DFT-HSE06 run on W₂Si in No. 140 finished: computed band gap Eg = 0.00 eV
DFT-HSE06 run on Hf₃HgN in No. 63 finished: computed band gap Eg = 0.00 eV